DFT results

Zr<sub>2</sub>TiZn (space group Fm-3m, No. 225) by PBE → mass density 6.30 g cm⁻³, energy relative to competing phases 113 meV/atom, E<sub>coh</sub> per atom 4.73 eV atom⁻¹, N(E<sub>F</sub>) 1.00 per eV per atom
U<sub>2</sub>TaWN<sub>6</sub> (space group P-1, No. 2) by r2SCAN → mass density 12.87 g cm⁻³, E<sub>coh</sub> per atom 6.85 eV atom⁻¹, N(E<sub>F</sub>) 0.229 per eV per atom
Ir<sub>3</sub>Zn (space group I4/mmm, No. 139) by r2SCAN → mass density 19.07 g cm⁻³, E<sub>coh</sub> per atom 5.79 eV atom⁻¹, N(E<sub>F</sub>) 0.496 per eV per atom
marcasite FeS<sub>2</sub> (space group Pnnm, No. 58), spin-restricted by PBE → mass density 4.90 g cm⁻³, E<sub>coh</sub> per atom 4.21 eV atom⁻¹ [experimental value: FeS2 (marcasite, Pnnm): density = 4.89 g/cm³ (from specific gravity), cohesive energy = 3.92 eV per atom]
Ga<sub>2</sub>GeI<sub>2</sub> (space group P3m1, No. 156) by r²SCAN+rVV10 → mass density 4.98 g cm⁻³, E<sub>coh</sub> per atom 2.75 eV atom⁻¹, N(E<sub>F</sub>) 0.079 per eV per atom
CrGe (space group Pnma, No. 62), spin-restricted by r2SCAN → mass density 7.47 g cm⁻³, E<sub>coh</sub> per atom 3.41 eV atom⁻¹, N(E<sub>F</sub>) 0.781 per eV per atom
Lu<sub>2</sub>Te<sub>3</sub> (space group R-3m, No. 166) by r²SCAN+rVV10 → mass density 7.43 g cm⁻³, energy relative to competing phases 72 meV/atom, E<sub>coh</sub> per atom 4.82 eV atom⁻¹ [experimental value: Lu2Te3 (orthorhombic, Fddd): density = 7.8 g/cm³ (298 K)]
SiHF3 (space group P21/c) by r²SCAN+D4 → mass density 2.01 g cm⁻³, energy relative to competing phases -3 meV/atom
kieserite-type MnSeO<sub>4</sub>·H<sub>2</sub>O by r²SCAN+U → mass density 3.45 g cm⁻³, energy relative to competing phases 22 meV/atom [experimental value: density = 3.48 g/cm³ (kieserite type, X-ray density)]
Ti<sub>2</sub>Mo<sub>3</sub>Si<sub>3</sub> (space group Fmm2, No. 42) by r²SCAN+rVV10 → mass density 6.74 g cm⁻³, energy relative to competing phases 6 meV/atom, E<sub>coh</sub> per atom 5.92 eV atom⁻¹, N(E<sub>F</sub>) 0.60 per eV per atom
Rh<sub>2</sub>VGa (space group Fm-3m, No. 225) by r2SCAN → mass density 9.88 g cm⁻³, E<sub>coh</sub> per atom 5.18 eV atom⁻¹, N(E<sub>F</sub>) 0.805 per eV per atom
LiMnSb (space group F-43m, No. 216) by r²SCAN+rVV10 → mass density 4.60 g cm⁻³, energy relative to competing phases 67 meV/atom, E<sub>coh</sub> per atom 3.06 eV atom⁻¹